Calculated properties

| Formula | Symmetry | Method | max(me*, mh*) over all directions [mₑ] |
|---|---|---|---|
| PbSnS2 | Pmc21 | r2SCAN+rVV10 | 1.30 |